Task: estimate the r²SCAN shifted to the HSE06 gap result for DyBi2O4Cl in P4/mmm, tetragonal (remark: 4f levels left out).
Answer: calculated blueshift of the absorption onset from the bandgap 0.51 eV, direct absorption onset at α = 10 μm⁻¹ 4.63 eV, optical absorption coefficient for vertical transitions at a wavelength of 589 nm 0.00 per μm and ideal solar conversion efficiency of a 0.5 micron thick PV cell without phonon-assisted absorption 4.5 %

Task: estimate the r²SCAN+rVV10 shifted to the HSE06 gap result for ordered In0.75Ga0.25Sb in I-42m, tetragonal.
Answer: calculated blueshift of the absorption onset from the bandgap 0.10 eV, direct absorption onset at α = 10 μm⁻¹ 1.78 eV, optical absorption coefficient for vertical transitions at a wavelength of 589 nm 39 per μm and ideal solar conversion efficiency of a 0.5 micron thick PV cell without phonon-assisted absorption 10.4 %

Task: estimate the r²SCAN shifted to the HSE06 gap result for Li3Tb3ZrS8 in R-3m (remark: 4f levels left out).
Answer: calculated blueshift of the absorption onset from the bandgap 0.41 eV, direct absorption onset at α = 10 μm⁻¹ 3.45 eV, optical absorption coefficient for vertical transitions at a wavelength of 589 nm 0.00 per μm and ideal solar conversion efficiency of a 0.5 micron thick PV cell without phonon-assisted absorption 6.5 %

Task: estimate the r²SCAN shifted to the HSE06 gap result for SrRuSbO6 in P312, trigonal.
Answer: calculated blueshift of the absorption onset from the bandgap 0.07 eV, direct absorption onset at α = 10 μm⁻¹ 2.96 eV, optical absorption coefficient for vertical transitions at a wavelength of 589 nm 0.00 per μm and ideal solar conversion efficiency of a 0.5 micron thick PV cell without phonon-assisted absorption 8.3 %

Q: What does r²SCAN shifted to the HSE06 gap give for PtSi3P2 in P1, triclinic?
A: The calculated blueshift of the absorption onset from the bandgap is 0.73 eV, the direct absorption onset at α = 10 μm⁻¹ is 2.05 eV, the optical absorption coefficient for vertical transitions at a wavelength of 589 nm is 13 per μm and the ideal solar conversion efficiency of a 0.5 micron thick PV cell without phonon-assisted absorption is 13.8 %.

Task: estimate the r²SCAN shifted to the HSE06 gap result for BaLaCuTiO6 in Pmma.
Answer: calculated blueshift of the absorption onset from the bandgap 0.14 eV, direct absorption onset at α = 10 μm⁻¹ 2.22 eV, optical absorption coefficient for vertical transitions at a wavelength of 589 nm 6.2 per μm and ideal solar conversion efficiency of a 0.5 micron thick PV cell without phonon-assisted absorption 23.0 %

Q: What does r²SCAN shifted to the HSE06 gap give for KNaNbF6 in C2/c?
A: The calculated blueshift of the absorption onset from the bandgap is 0.09 eV, the direct absorption onset at α = 10 μm⁻¹ is 8.30 eV, the optical absorption coefficient for vertical transitions at a wavelength of 589 nm is 0.00 per μm and the ideal solar conversion efficiency of a 0.5 micron thick PV cell without phonon-assisted absorption is 2.0 %.

Q: What does r²SCAN shifted to the HSE06 gap give for ZnIrF6 in R-3, rhombohedral?
A: The calculated blueshift of the absorption onset from the bandgap is 0.02 eV, the optical absorption coefficient for vertical transitions at a wavelength of 589 nm is 0.00 per μm and the ideal solar conversion efficiency of a 0.5 micron thick PV cell without phonon-assisted absorption is 9.7 %.

Task: estimate the r²SCAN+rVV10 shifted to the HSE06 gap result for Cd4ZnSe5 in R3m.
Answer: calculated blueshift of the absorption onset from the bandgap 0.05 eV, direct absorption onset at α = 10 μm⁻¹ 2.99 eV, optical absorption coefficient for vertical transitions at a wavelength of 589 nm 5.0 per μm and ideal solar conversion efficiency of a 0.5 micron thick PV cell without phonon-assisted absorption 28.8 %

Task: estimate the r²SCAN shifted to the HSE06 gap result for In2S3 in R-3, rhombohedral.
Answer: calculated blueshift of the absorption onset from the bandgap 0.50 eV, direct absorption onset at α = 10 μm⁻¹ 2.90 eV, optical absorption coefficient for vertical transitions at a wavelength of 589 nm 2.5 per μm and ideal solar conversion efficiency of a 0.5 micron thick PV cell without phonon-assisted absorption 19.1 %

Task: estimate the r²SCAN shifted to the HSE06 gap + SOC result for PbBi2S4 in Pnma, orthorhombic.
Answer: calculated blueshift of the absorption onset from the bandgap 0.22 eV, direct absorption onset at α = 10 μm⁻¹ 1.70 eV, optical absorption coefficient for vertical transitions at a wavelength of 589 nm 24 per μm and ideal solar conversion efficiency of a 0.5 micron thick PV cell without phonon-assisted absorption 26.6 %

Q: What does r²SCAN+rVV10 shifted to the HSE06 gap give for Fr4RhO4 in C2/m, monoclinic?
A: The calculated blueshift of the absorption onset from the bandgap is 0.08 eV, the direct absorption onset at α = 10 μm⁻¹ is 3.23 eV, the optical absorption coefficient for vertical transitions at a wavelength of 589 nm is 0.00 per μm and the ideal solar conversion efficiency of a 0.5 micron thick PV cell without phonon-assisted absorption is 10.2 %.

Q: What does r²SCAN+rVV10 shifted to the HSE06 gap give for Rb2TeI2Br4 in I4/m, tetragonal?
A: The calculated blueshift of the absorption onset from the bandgap is 0.42 eV, the direct absorption onset at α = 10 μm⁻¹ is 2.70 eV, the optical absorption coefficient for vertical transitions at a wavelength of 589 nm is 0.00 per μm and the ideal solar conversion efficiency of a 0.5 micron thick PV cell without phonon-assisted absorption is 8.1 %.

Task: estimate the r²SCAN+rVV10 shifted to the HSE06 gap result for Na2Ru(OH)6 in P-3, trigonal.
Answer: calculated blueshift of the absorption onset from the bandgap 0.11 eV, direct absorption onset at α = 10 μm⁻¹ 3.73 eV, optical absorption coefficient for vertical transitions at a wavelength of 589 nm 0.00 per μm and ideal solar conversion efficiency of a 0.5 micron thick PV cell without phonon-assisted absorption 4.5 %

Q: What does r²SCAN shifted to the HSE06 gap give for BaSnO2 in P21/c?
A: The calculated blueshift of the absorption onset from the bandgap is 0.05 eV, the direct absorption onset at α = 10 μm⁻¹ is 3.03 eV, the optical absorption coefficient for vertical transitions at a wavelength of 589 nm is 0.00 per μm and the ideal solar conversion efficiency of a 0.5 micron thick PV cell without phonon-assisted absorption is 16.5 %.

Task: estimate the r²SCAN shifted to the HSE06 gap result for Na8Cu5O10 in Cm, monoclinic.
Answer: calculated blueshift of the absorption onset from the bandgap 0.07 eV, direct absorption onset at α = 10 μm⁻¹ 1.89 eV and ideal solar conversion efficiency of a 0.5 micron thick PV cell without phonon-assisted absorption 23.4 %

Task: estimate the r²SCAN+rVV10 shifted to the HSE06 gap result for Ag3TcCl7 in Cm, monoclinic.
Answer: calculated blueshift of the absorption onset from the bandgap 0.15 eV, direct absorption onset at α = 10 μm⁻¹ 2.27 eV, optical absorption coefficient for vertical transitions at a wavelength of 589 nm 0.32 per μm and ideal solar conversion efficiency of a 0.5 micron thick PV cell without phonon-assisted absorption 18.6 %

Task: estimate the r²SCAN+rVV10 shifted to the HSE06 gap result for CsKTiSeS2 in C2/m, monoclinic.
Answer: calculated blueshift of the absorption onset from the bandgap 0.20 eV, direct absorption onset at α = 10 μm⁻¹ 3.34 eV, optical absorption coefficient for vertical transitions at a wavelength of 589 nm 0.00 per μm and ideal solar conversion efficiency of a 0.5 micron thick PV cell without phonon-assisted absorption 12.1 %

Task: estimate the r²SCAN shifted to the HSE06 gap result for Ca2CuF8 in C2/m, monoclinic.
Answer: calculated blueshift of the absorption onset from the bandgap 0.06 eV, direct absorption onset at α = 10 μm⁻¹ 1.71 eV, optical absorption coefficient for vertical transitions at a wavelength of 589 nm 2.3 per μm and ideal solar conversion efficiency of a 0.5 micron thick PV cell without phonon-assisted absorption 29.3 %

Task: estimate the r²SCAN shifted to the HSE06 gap result for Th2TaNbN6 in P2_1/c, monoclinic.
Answer: calculated blueshift of the absorption onset from the bandgap 0.18 eV, direct absorption onset at α = 10 μm⁻¹ 1.87 eV, optical absorption coefficient for vertical transitions at a wavelength of 589 nm 22 per μm and ideal solar conversion efficiency of a 0.5 micron thick PV cell without phonon-assisted absorption 28.4 %

Q: What does r²SCAN+rVV10 shifted to the HSE06 gap give for C8H10N4O4S in P-1, triclinic?
A: The calculated blueshift of the absorption onset from the bandgap is 0.13 eV, the direct absorption onset at α = 10 μm⁻¹ is 3.60 eV, the optical absorption coefficient for vertical transitions at a wavelength of 589 nm is 0.00 per μm and the ideal solar conversion efficiency of a 0.5 micron thick PV cell without phonon-assisted absorption is 9.7 %.

Task: estimate the r²SCAN+rVV10 shifted to the HSE06 gap result for Cs4KNaSb2 in P-6m2, hexagonal.
Answer: calculated blueshift of the absorption onset from the bandgap 0.45 eV, direct absorption onset at α = 10 μm⁻¹ 1.70 eV, optical absorption coefficient for vertical transitions at a wavelength of 589 nm 26 per μm and ideal solar conversion efficiency of a 0.5 micron thick PV cell without phonon-assisted absorption 18.7 %

Task: estimate the r²SCAN shifted to the HSE06 gap result for Ra3Tc2O7 in I4/mmm, tetragonal.
Answer: calculated blueshift of the absorption onset from the bandgap 0.50 eV, direct absorption onset at α = 10 μm⁻¹ 3.29 eV, optical absorption coefficient for vertical transitions at a wavelength of 589 nm 0.00 per μm and ideal solar conversion efficiency of a 0.5 micron thick PV cell without phonon-assisted absorption 2.8 %

Q: What does r²SCAN+U+rVV10 shifted to the HSE06 gap give for Pu2VCl8 in C2/m, monoclinic?
A: The calculated blueshift of the absorption onset from the bandgap is 0.03 eV, the direct absorption onset at α = 10 μm⁻¹ is 4.48 eV, the optical absorption coefficient for vertical transitions at a wavelength of 589 nm is 0.00 per μm and the ideal solar conversion efficiency of a 0.5 micron thick PV cell without phonon-assisted absorption is 14.7 %.